Crystal  Space group  Method  Wavelength of the reflectance dip [nm]  Reflectance R(λ_dip) [%]
Ga4ZnCo  Ibam  DFT (r2SCAN)  420  54